First-principles data

[r²SCAN+rVV10] PtMnTe4 in P2/m (remark: not the ground state): density of states within about 0.2 eV of the Fermi level = 0.341 states/eV per atom, spin polarisation near the Fermi level = 57.06 %, largest spin moment on one atom = 3.859 μB